1. Hf3Ni20B6 (space group Fm-3m), B 1s core level, reference: ZrB2, in space group 191: r2SCAN meta-GGA binding energy from the Fermi level 187.77 eV, binding energy shift -0.13 eV, initial state part of the shift 0.21 eV, screening part of the shift -0.35 eV
2. WC-type MoC, C 1s photoelectron line: HSE06 hybrid DFT binding energy from the Fermi level 281.90 eV
3. La2GaAs (space group Cmcm), As 3d core level, reference: arsenic, in space group 166: r2SCAN meta-GGA binding energy from the Fermi level 39.78 eV, binding energy shift -1.92 eV, initial state part of the shift -1.97 eV, screening part of the shift 0.06 eV
4. hexagonal WC, C 1s photoelectron line: HSE06 hybrid DFT binding energy from the Fermi level 282.16 eV
5. AlB2-type ZrB2, B 1s photoelectron line: HSE06 hybrid DFT binding energy from the Fermi level 188.04 eV
6. hexagonal Ti3SiC2 (space group No. 194), Ti 2p photoelectron line, reference: titanium, in space group 194: r2SCAN meta-GGA binding energy from the Fermi level 454.09 eV, binding energy shift 0.29 eV, initial state part of the shift -0.04 eV, screening part of the shift 0.33 eV